Mg2GeO4 (space group Fd-3m) by HISS => volume of the unit cell 553.3 Å³, number of atoms in the cell 56
Au3Cu (space group Pmmn) by EAM (force field) => unit cell volume 122.0 Å³, number of formula units Z 2
Li2(IO3)2(O2) (space group P1) by r²SCAN => volume of the conventional unit cell 183.6 Å³, number of formula units Z 1
NaAlS2 (space group R-3m) by MS-B86bl => unit cell volume (hexagonal axes) 221.0 Å³, number of formula units Z 3
Cu2PbO2 (space group C2/c) by MACE-MPA-0 (machine-learned potential) => cell volume V 313.0 Å³, number of formula units Z 4
ScNbO4 (space group C2/m) by r²SCAN => volume of the unit cell 328.9 Å³, number of atoms in the cell 24, volume per atom 13.71 Å³
HfMnAs (space group P4/nmm) by r²SCAN => unit cell volume (6 atoms) 94.86 Å³
Cs2BeTe2 (space group Ibam) by r2SCAN+rVV10 => unit cell volume (20 atoms) 782.6 Å³, volume per atom 39.13 Å³
YPt2CdP (space group P4/nmm) by GGA-PBEsol => unit cell volume 189.6 Å³, number of formula units Z 2
Pd2CuBi (space group P-6m2) by PET-MAD-S 1.6 (machine-learned potential) => volume of the conventional unit cell (4 atoms) 76.27 Å³, volume per atom 19.07 Å³
Mg3Cd2O5 (space group Immm) by r²SCAN => unit cell volume 218.1 Å³, number of formula units Z 2
CoNiSi4 (space group R-3m) by GGA-PBEsol => unit-cell volume (hexagonal axes, Z = 6) 455.9 Å³